Simulation summary

SevenNet-l3i5+D3(BJ) (machine-learned potential) run on Rb2PtSi2 (space group P-3m1) finished: unit cell volume (Z = 1) = 195.8 Å³
r2SCAN run on Cs2KRhF6 (space group Fm-3m) finished: unit cell volume (40 atoms) = 744.1 Å³
rVV10 run on AgMg4Zn (space group Cmmm) finished: unit cell volume (12 atoms) = 237.1 Å³
r2SCAN run on Hf2V5Ni3 (space group P2_1/m) finished: unit cell volume (40 atoms) = 563.6 Å³, volume per atom = 14.09 Å³
SCAN run on Na2Rh (space group Fm-3m) finished: unit cell volume = 329.6 Å³, number of atoms in the cell = 12
MACE-MPA-0 (machine-learned potential) run on LaMnTiSn2 (space group I-4m2) finished: unit cell volume (Z = 2) = 236.0 Å³, volume per atom = 23.60 Å³
r2SCAN+rVV10 run on MgCd4Te5 (space group I-4m2) finished: unit cell volume = 687.6 Å³, number of formula units Z = 2, volume per atom = 34.38 Å³
r2SCAN run on BeCo2O4 (space group Fd-3m) finished: unit cell volume (Z = 8) = 450.8 Å³
PBEsol run on Nb3MoAl4 (space group P-1) finished: unit cell volume (Z = 2) = 263.7 Å³, volume per atom = 16.48 Å³
r2SCAN+rVV10 run on BaIn2SiS6 (space group Cc) finished: unit cell volume (40 atoms) = 997.2 Å³
r2SCAN run on CaNi2Si2 (space group I4/mmm) finished: unit cell volume (Z = 2) = 151.4 Å³
LDA run on ZrGa2 (space group Cmcm) finished: unit cell volume (12 atoms) = 209.9 Å³
PET-OMat-S (machine-learned potential) run on Mg3Cd2Zn3S8 (space group Cmm2) finished: unit cell volume = 725.8 Å³, number of formula units Z = 2
HSE06 run on Ti4FeNi (space group P4/mmm) finished: unit cell volume (6 atoms) = 85.01 Å³
MACE-MPA-0 (machine-learned potential) run on Pd5Sn2 (space group P4/mmm) finished: unit cell volume = 125.3 Å³, number of formula units Z = 1, volume per atom = 17.89 Å³
PBEsol run on CdLaCuGa2 (space group I-4m2) finished: unit cell volume = 198.3 Å³, number of atoms in the cell = 10, volume per atom = 19.83 Å³